Calculated properties

## MgGeP (space group R-3m, no. 166)
r2SCAN meta-GGA results
remark: metallic, and in good metals electrons carry most of the heat
bulk over shear modulus: 1.76
longitudinal sound speed: 5.81 km/s
transverse sound speed: 3.30 km/s
mean sound speed: 3.67 km/s
Debye temperature: 387 K
minimum lattice thermal conductivity: 0.87 W/(m K)

## Ti2AgZn3 (space group P4/mmm)
r2SCAN meta-GGA results
elastic constant (C11): 193 GPa
elastic constant (C12): 56.3 GPa
elastic constant (C13): 88.3 GPa
elastic constant (C33): 157 GPa
elastic constant (C44): 83.1 GPa
elastic constant (C66): 33.0 GPa

## BeWN2 (space group P63mc), temperature: 300, mass of: N, mass: 3.0
Boltzmann equation in r2SCAN, with N's mass set to 3 results
mean lattice thermal conductivity at 300 K by the Boltzmann equation in r2SCAN, with one element's mass changed: 106.74 W/(m K)
lattice thermal conductivity in its best direction at 300 K by the Boltzmann equation in r2SCAN, with one element's mass changed: 109.83 W/(m K)
lattice thermal conductivity in its worst direction at 300 K by the Boltzmann equation in r2SCAN, with one element's mass changed: 105.20 W/(m K)
ratio of the best direction's lattice thermal conductivity to the worst's at 300 K by the Boltzmann equation in r2SCAN, with one element's mass changed: 1.04
mean lattice thermal conductivity with one isotope of each element at 300 K by the Boltzmann equation in r2SCAN, with one element's mass changed: 115.31 W/(m K)
mean width of the phonons, as a share of their frequency, at 300 K by the Boltzmann equation in r2SCAN, with one element's mass changed: 1.04 %

## wurtzite ZnTe (space group P63mc)
DFT-LDA results
mean electron effective mass: 0.07 electron masses
expt.: ZnTe (phase not stated): electron mass = 0.124 m_e (1.5 K, polaron mass)

## Nb3Mo3AlSn (space group R3, no. 146)
r2SCAN meta-GGA results
states at the Fermi level: 0.50 per eV per atom

## ZrTa3C4 (space group Pm-3m, no. 221)
r2SCAN meta-GGA results
unscreened plasma energy of free electrons: 7.29 eV
lowest plasmon: 22.98 eV
plasmonic quality −ε1/ε2 at 633 nm: 0.81
sunlight absorbed by an opaque piece: 37 %
daylight through a 10 nm film: 55 %
mean interband ε2 from 800 to 2500 nm: 11

## Rb2Hg2CrBr4 (space group I4/mmm)
r2SCAN+rVV10 results
distance to the next valence band of its spin: 0.39 eV

## TiAl(101)/Ti-terminated PbTiO3(100) (tetragonal perovskite type) stack
r2SCAN+rVV10 results
remark: this method failed its lab check
work of separation: 2.01 J/m²
work of adhesion (at most twice the metal's surface energy): 2.01 J/m²
contact angle: 91 degrees

## MnH10As4O16 (space group P-1, no. 2)
HSE06 hybrid DFT results
computed band gap: 3.8 eV

## Tl2LaYSe4 (space group P2/m, no. 10)
r2SCAN + SOC results
valence spin splitting: 0.00 meV
valence spin splitting coefficient α: 0.00 eV Å
conduction spin splitting: 0.00 meV
conduction spin splitting coefficient α: 0.00 eV Å

## ZnAlON (space group Pmc2_1, no. 26), sulfur at the nitrogen position (S(N))
HSE06 hybrid DFT results
transition level above valence band (+1/0): 3.40 eV
transition level below conduction band (+1/0): 0.05 eV

## hexagonal La2O3, diffusion of lanthanum-site magnesium via lanthanum vacancies, q=-4
HSE06 hybrid DFT results
remark: The guest and the vacancy have formal charges of one sign, so they may repel, and be kept together only by the definition; In earlier runs, with structures that HSE06 relaxed itself, its barrier was 1.38 eV, so r2SCAN's may not suit this or the later methods; this method missed its lab check
migration barrier (within the (0 0 1) plane): 1.50 eV